Simulation summary

Formula & Symmetry & Method & Result \\
\hline
Eu2 Na1 O6 Sb1 & R3, #146 & DFT-r2SCAN & unit cell volume (hexagonal axes) 414.6 Å³; number of atoms in the cell 30; volume per atom 13.82 Å³ \\
Ta5W8Cu & P4/mmm & DFT-r2SCAN & unit cell volume 228.1 Å³; number of atoms in the cell 14 \\
Co3 Nb1 Ni3 Ta1 & Amm2, #38 & DFT-PBEsol & unit cell volume 187.0 Å³; number of atoms in the cell 16; volume per atom 11.69 Å³ \\
Hf2Cu & P4/mmm & MACE-MPA-0 (machine-learned potential) & unit cell volume 112.5 Å³; number of formula units Z 2 \\